First-principles data

[r2SCAN+rVV10 with HSE06 band edges] Ag2BaSnS4 (001) (I222) with a RbBr (100) (Fm-3m) overlayer: valence offset (film less substrate) = -1.99 eV, conduction offset (film less substrate) = 2.05 eV